Calculated properties

r2SCAN+rVV10 and r2SCAN run on CuGaTeSe in I2_12_12_1 finished: wavenumber of the most intense infrared band = 221 cm⁻¹, integrated IR intensity (strongest peak) = 142 km/mol, total integrated IR intensity = 540 km/mol, highest longitudinal-optic (LO) polar mode frequency = 240 cm⁻¹
r2SCAN+rVV10 and r2SCAN run on K2NaInAs2 in Ibam finished: wavenumber of the most intense infrared band = 162 cm⁻¹, integrated IR intensity (strongest peak) = 332 km/mol, total integrated IR intensity = 1000 km/mol, highest longitudinal-optic (LO) polar mode frequency = 223 cm⁻¹
r2SCAN+U+rVV10 and HSE06 run on Co(PF6)2 in P-1 finished: wavenumber of the most intense infrared band = 865 cm⁻¹, integrated IR intensity (strongest peak) = 965 km/mol, total integrated IR intensity = 5219 km/mol, highest longitudinal-optic (LO) polar mode frequency = 982 cm⁻¹
r2SCAN and HSE06 run on Gd(SeO3)Cl in Pnma finished: wavenumber of the most intense infrared band = 643 cm⁻¹, integrated IR intensity (strongest peak) = 1069 km/mol, total integrated IR intensity = 3714 km/mol, highest longitudinal-optic (LO) polar mode frequency = 901 cm⁻¹